ScCu2Si (Cmcm) was studied in r²SCAN, where its distance to the convex hull equals 55 meV atom⁻¹, its energy of cohesion equals 4.59 eV per atom, its Fermi-level density of states equals 0.39 per eV per atom, its unrenormalised electronic heat capacity coefficient equals 3.68 mJ/(mol K²) and its density ρ equals 5.74 g/cm^3.
Within GGA-PBEsol, AlGaSb₂ (R3m, #160) is found to have an entropy (298.15 K) of 146.12 J/(mol K).
Within PBEsol+DMFT, Al₃NbTi₂ (Cmmm, #65) is found to have a Sommerfeld parameter γ of 11.214 mJ/(mol K²).
ScNi2Si3 (I4/mmm) was studied in r²SCAN, where its constant-volume heat capacity at 50 K equals 16.8 J/(mol K), its constant-volume heat capacity at 100 K equals 61.2 J/(mol K), its constant-volume heat capacity at 200 K equals 111.0 J/(mol K), its constant-volume heat capacity at 298 K equals 129.6 J/(mol K), its constant-volume heat capacity at 600 K equals 144.0 J/(mol K) and its constant-volume heat capacity at 1000 K equals 147.6 J/(mol K).